Simulation summary

According to HSE06 hybrid DFT, rhombohedral Ba6Cu6Pb3S32Sb2Sn6Sr3 (space group #146) has a cell volume (hexagonal axes) of 4498 Å³ and a number of formula units Z of 3.
According to r2SCAN meta-GGA, monoclinic Ba3La2Sb4 (space group #14) has a cell volume (36 atoms) of 1384 Å³ and a volume per atom of 38.44 Å³.
According to PET-OMAD-S (machine-learned potential), rhombohedral SSn2Te (space group #166) has a unit-cell volume (hexagonal axes, 12 atoms) of 325.6 Å³ and a volume per atom of 27.14 Å³.
According to MACE-MPA-0+D3(BJ) (machine-learned potential), tetragonal Al2BaO6Ti (space group #121) has a unit cell volume (20 atoms) of 215.5 Å³.
According to DFT (PBEsol), tetragonal Au4RhSc5 (space group #123) has a unit-cell volume (Z = 1) of 183.6 Å³.
At the r2SCAN meta-GGA level, rhombohedral Bi3SbV6 (space group #160) shows a unit cell volume (hexagonal axes, 30 atoms) of 560.6 Å³.
At the r2SCAN+U level, Bi2NiPtO8 (space group P2/m) shows a unit cell volume of 145.4 Å³ and a number of atoms in the cell of 12.
According to DFT (PBEsol), trigonal Al2FeOSn4 (space group #164) has a unit cell volume (Z = 1) of 150.8 Å³ and a volume per atom of 18.86 Å³.